crystal & space group & theory & density of states N(E) averaged over approximately EF ± 0.4 eV [states/eV per atom] \\
\hline
rock-salt GaTe & Fm-3m, cubic & GGA-PBEsol & 0.399 \\